DFT results

According to r2SCAN, monoclinic indium germanate has a cell volume (22 atoms) of 285.4 Å³.
At the PBEsol level, rhombohedral Cd<sub>3</sub>HgS<sub>3</sub>Se (No. 160) shows a cell volume (hexagonal axes) of 616.5 Å³, a number of formula units Z of 3 and a volume per atom of 25.69 Å³.
At the r2SCAN level, trigonal Hf<sub>2</sub>Mg<sub>4</sub>C (No. 164) shows a cell volume of 141.0 Å³ and a number of atoms in the cell of 7.
According to PET-MAD-S 1.6 (machine-learned potential), cubic RuHf<sub>3</sub> (No. 223) has a cell volume (8 atoms) of 153.3 Å³.
At the r2SCAN level, rhombohedral BeCa<sub>2</sub>SiS (No. 166) shows a cell volume (hexagonal axes) of 618.3 Å³ and a number of formula units Z of 6.
According to r2SCAN, tetragonal CeLiOSe (No. 129) has a cell volume (Z = 2) of 148.2 Å³.
According to MACE-MPA-0 (machine-learned potential), orthorhombic ordered Ca<sub>0.5</sub>Sr<sub>0.5</sub>SnO<sub>3</sub> (No. 38) has a cell volume of 276.2 Å³ and a number of atoms in the cell of 20.
According to PBE, NaCl-type strontium sulfide has a cell volume of 225.7 Å³, a number of formula units Z of 4 and a volume per atom of 28.22 Å³.
At the r²SCANh level, monoclinic USrBa<sub>2</sub>O<sub>6</sub> (No. 14) shows a cell volume (20 atoms) of 346.4 Å³ and a volume per atom of 17.32 Å³.
At the revTPSS level, cubic NbFePb<sub>2</sub>O<sub>6</sub> (No. 225) (remark: not the ground state) shows a cell volume of 515.7 Å³ and a number of formula units Z of 4.
At the PBEsol level, orthorhombic Sn<sub>2</sub>Pb<sub>4</sub>Sb<sub>2</sub>O<sub>13</sub> (No. 44) shows a cell volume of 598.4 Å³ and a number of atoms in the cell of 42.
According to HSE06, PbTaNbO6 (P1) has a cell volume (Z = 1) of 134.2 Å³.
At the r2SCAN level, cubic ZnIrBa<sub>2</sub>O<sub>6</sub> (No. 225) shows a cell volume of 533.1 Å³ and a number of formula units Z of 4.
According to PBE, cubic CuMgLiGe (No. 216) has a cell volume of 243.7 Å³, a number of atoms in the cell of 16 and a volume per atom of 15.23 Å³.
According to SevenNet-0 (machine-learned potential), monoclinic Ti<sub>4</sub>CN<sub>3</sub> (No. 12) has a cell volume of 155.6 Å³ and a number of atoms in the cell of 16.
At the r2SCAN level, monoclinic AlGaCa (No. 12) shows a cell volume of 259.3 Å³ and a number of atoms in the cell of 12.
At the PET-OMat-S (machine-learned potential) level, orthorhombic CuNi (No. 65) shows a cell volume (Z = 2) of 44.99 Å³.
According to HSE06, orthorhombic Ir<sub>7</sub>Fe<sub>5</sub> (No. 65) (remark: not the ground state; doubtful) has a cell volume of 330.9 Å³ and a number of formula units Z of 2.
At the PBEsol level, hexagonal zinc (Zn) (No. 191) shows a cell volume (3 atoms) of 43.76 Å³.
At the HSE06 level, trigonal Cd<sub>2</sub>PbSTe<sub>2</sub> (No. 156) shows a cell volume of 214.0 Å³ and a number of atoms in the cell of 6.
According to MACE-MPA-0 (machine-learned potential), tetragonal Sn<sub>3</sub>In<sub>5</sub>Cu<sub>4</sub> (No. 121) has a cell volume of 536.5 Å³ and a number of formula units Z of 2.
According to PET-OMAD-S (machine-learned potential), rhombohedral Al<sub>4</sub>HgSb<sub>4</sub>Te (No. 160) has a cell volume (hexagonal axes, 30 atoms) of 902.2 Å³ and a volume per atom of 30.07 Å³.
At the HSEsol level, tetragonal Ru<sub>2</sub>Ge<sub>3</sub> (No. 116) shows a cell volume (20 atoms) of 294.2 Å³.
According to Hartree-Fock, Ag3WO3F3 (R3) (remark: doubtful: it relaxed to a cell whose proportions differ from the given one's by over 8%) has a cell volume (hexagonal axes) of 487.2 Å³, a number of formula units Z of 3 and a volume per atom of 16.24 Å³.
According to PET-OMat-S (machine-learned potential), hexagonal AuZr<sub>3</sub>Hf<sub>3</sub>Sb<sub>2</sub> (No. 189) has a cell volume of 198.2 Å³ and a number of formula units Z of 1.
According to r2SCAN, A15 InNb<sub>3</sub> has a cell volume (8 atoms) of 149.4 Å³.
According to vdW-DF3-opt2, NbSb2 (C2/m) has a cell volume (Z = 4) of 272.6 Å³ and a volume per atom of 22.72 Å³.
According to HISS, orthorhombic BiAu<sub>3</sub> (No. 59) has a cell volume of 165.8 Å³, a number of atoms in the cell of 8 and a volume per atom of 20.72 Å³.
At the r2SCAN level, orthorhombic AgNi<sub>2</sub>Sr<sub>2</sub> (No. 71) shows a cell volume (10 atoms) of 221.0 Å³.
At the r2SCAN level, zinc-blende ZnS (F-43m) shows a cell volume of 156.5 Å³ and a number of atoms in the cell of 8.
At the PBE+D3(BJ) level, rhombohedral GaInSSe (No. 160) shows a cell volume (hexagonal axes) of 299.9 Å³, a number of formula units Z of 3 and a volume per atom of 24.99 Å³.
At the r2SCAN level, cubic Ga<sub>4</sub>InMgO<sub>8</sub> (No. 216) shows a cell volume of 624.4 Å³ and a number of atoms in the cell of 56.